Formula  Symmetry  Theory  Result
Co1 Pt1 Si2 Sr2  P-4m2  LDA  unit cell volume 131.4 Å³; number of atoms in the cell 6; volume per atom 21.91 Å³
Cr1 O5 Sr3  P4/mmm  r2SCAN+U  conventional cell volume 252.9 Å³; number of atoms in the cell 18; volume per atom 14.05 Å³